{"formula": "sulvanite-type copper vanadium telluride", "case": "temperature: 600, bands: hse06, carriers: holes, doping: 19", "xc": "strained cells' levels (r²SCAN, without spin-orbit coupling)", "valence-band deformation potential [eV]": 1.0}